DFT results

1. Pb1 Si5 Sn2 in Cmm2: GGA-PBEsol volume of the unit cell (Z = 2) 405.6 Å³, volume per atom 25.35 Å³
2. Ga1 In1 Sc2 in P4/mmm: r2SCAN meta-GGA volume of the unit cell 81.68 Å³, number of formula units Z 1
3. As1 Au5 Cr1 in P4/mmm: PET-OMat-S (machine-learned potential) (remark: not the ground state) volume of the unit cell (Z = 1) 132.1 Å³
4. Ca1 Lu3 in P-6m2: AM05 volume of the unit cell 121.1 Å³, number of atoms in the cell 4
5. NaCl-type LaSe: GGA-PBE volume of the unit cell 228.0 Å³, number of atoms in the cell 8, volume per atom 28.50 Å³
6. C1 Ge4 Sn1 in I-4m2: PET-OMAD-S (machine-learned potential) volume of the unit cell (12 atoms) 243.7 Å³, volume per atom 20.31 Å³
7. Mg3 Nd1 in Fm-3m: PBEsol+U volume of the unit cell 424.5 Å³, number of formula units Z 4
8. Cd1 O6 Si1 Te1 in P312: GGA-PBEsol volume of the unit cell 102.7 Å³, number of atoms in the cell 9, volume per atom 11.41 Å³